First-principles data

Within r2SCAN+rVV10, HfNi (P4/nmm, tetragonal) is found to have a unit cell volume (4 atoms) of 63.36 Å³. Within PBE+D3(BJ), Mo3ReS7Se (P3m1) is found to have a unit cell volume (12 atoms) of 209.4 Å³ and a volume per atom of 17.45 Å³. ordered Ge0.5Sn0.5VC (P3m1, trigonal) was studied in PET-OMat-S (machine-learned potential), where its unit-cell volume (6 atoms) equals 94.38 Å³ and its volume per atom equals 15.73 Å³. Within DFT-PBEsol, Rb3YF6 (P2_1/c, monoclinic) is found to have a unit cell volume of 411.8 Å³ and a number of formula units Z of 2. Within PET-OMat-S (machine-learned potential), NiZn3 (P4/mmm, tetragonal) is found to have a unit cell volume (4 atoms) of 53.74 Å³. Within r2SCAN+rVV10, AcTe3 (P2_1/m, monoclinic) is found to have a unit cell volume (8 atoms) of 310.4 Å³ and a volume per atom of 38.80 Å³. Within DFT-r2SCAN, Sc3InS6 (R3, rhombohedral) is found to have a unit-cell volume (hexagonal axes) of 644.1 Å³, a number of atoms in the cell of 30 and a volume per atom of 21.47 Å³. KLiHgTe2 (I-4m2, tetragonal) was studied in WC, where its cell volume V equals 302.4 Å³, its number of formula units Z equals 2 and its volume per atom equals 30.24 Å³.